{"compound": "ZrTi2GaC", "space_group": "P4/mmm", "method": "r²SCAN", "energy above hull [meV/atom]": 96, "cohesive energy [eV/atom]": 5.77, "states at Fermi level [per eV per atom]": 0.44, "unenhanced Sommerfeld coefficient [mJ/(mol K²)]": 5.20, "density [g/cm³]": 5.70}
{"compound": "Y8C3O", "space_group": "R-3m", "method": "r²SCAN+rVV10", "energy above hull [meV/atom]": 29, "cohesive energy [eV/atom]": 5.91, "states at Fermi level [per eV per atom]": 0.57, "unenhanced Sommerfeld coefficient [mJ/(mol K²)]": 16.1, "density [g/cm³]": 4.80}
{"compound": "SrCaAu4Sn2", "space_group": "R-3m", "method": "r²SCAN", "energy above hull [meV/atom]": 84, "cohesive energy [eV/atom]": 3.58, "states at Fermi level [per eV per atom]": 0.35, "unenhanced Sommerfeld coefficient [mJ/(mol K²)]": 6.64, "density [g/cm³]": 10.37, "formation energy with spin-orbit coupling [eV/atom]": -0.558}
{"compound": "KBa2Zn3F12", "space_group": "R-3m", "method": "r²SCAN", "energy above hull [meV/atom]": 72, "cohesive energy [eV/atom]": 4.11, "states at Fermi level [per eV per atom]": 0.53, "unenhanced Sommerfeld coefficient [mJ/(mol K²)]": 22.7, "density [g/cm³]": 4.67}
{"compound": "Hf13S24", "space_group": "P-1", "method": "r²SCAN", "energy above hull [meV/atom]": 13, "cohesive energy [eV/atom]": 5.93, "states at Fermi level [per eV per atom]": 0.30, "unenhanced Sommerfeld coefficient [mJ/(mol K²)]": 25.9, "density [g/cm³]": 6.22, "formation energy with spin-orbit coupling [eV/atom]": -1.778}
{"compound": "Ni3S8", "space_group": "R-3", "method": "r²SCAN", "energy above hull [meV/atom]": 55, "cohesive energy [eV/atom]": 3.71, "states at Fermi level [per eV per atom]": 0.32, "unenhanced Sommerfeld coefficient [mJ/(mol K²)]": 8.5, "density [g/cm³]": 4.03}
{"compound": "Y2IrPtAl4", "space_group": "Amm2", "method": "r²SCAN", "energy above hull [meV/atom]": 29, "cohesive energy [eV/atom]": 5.43, "states at Fermi level [per eV per atom]": 0.54, "unenhanced Sommerfeld coefficient [mJ/(mol K²)]": 10.16, "density [g/cm³]": 7.32, "formation energy with spin-orbit coupling [eV/atom]": -1.002}
{"compound": "Hf3Zr3AuSb2", "space_group": "P-62m", "method": "r²SCAN", "energy above hull [meV/atom]": 0.0, "cohesive energy [eV/atom]": 5.60, "states at Fermi level [per eV per atom]": 0.55, "unenhanced Sommerfeld coefficient [mJ/(mol K²)]": 11.61, "density [g/cm³]": 10.55, "formation energy with spin-orbit coupling [eV/atom]": -0.660}
{"compound": "Pd3Ge", "space_group": "I4/mcm", "method": "r²SCAN", "energy above hull [meV/atom]": 21, "cohesive energy [eV/atom]": 4.46, "states at Fermi level [per eV per atom]": 0.15, "unenhanced Sommerfeld coefficient [mJ/(mol K²)]": 1.36, "density [g/cm³]": 10.93}
{"compound": "SrCuPu2N4", "space_group": "Cmcm", "method": "r²SCAN", "energy above hull [meV/atom]": 3, "cohesive energy [eV/atom]": 4.99, "states at Fermi level [per eV per atom]": 0.47, "unenhanced Sommerfeld coefficient [mJ/(mol K²)]": 8.80, "density [g/cm³]": 9.92, "formation energy with spin-orbit coupling [eV/atom]": -1.124}
{"compound": "Y2Cu3Si", "space_group": "Fmmm", "method": "r²SCAN", "energy above hull [meV/atom]": 42, "cohesive energy [eV/atom]": 4.55, "states at Fermi level [per eV per atom]": 0.65, "unenhanced Sommerfeld coefficient [mJ/(mol K²)]": 9.18, "density [g/cm³]": 5.96}
{"compound": "La3Pt2Ag2Ge4", "space_group": "Immm", "method": "r²SCAN", "energy above hull [meV/atom]": 15, "cohesive energy [eV/atom]": 4.93, "states at Fermi level [per eV per atom]": 0.59, "unenhanced Sommerfeld coefficient [mJ/(mol K²)]": 15.2, "density [g/cm³]": 8.96, "formation energy with spin-orbit coupling [eV/atom]": -0.889}